First-principles data

| crystal | space group | theory | result |
|---|---|---|---|
| double perovskite Ba2InNbO6 | - | r2SCAN | K0 157 GPa |
| Re2MoTe6 | P-6m2, hexagonal | HSE06 | calculated E_gap 0.00 eV |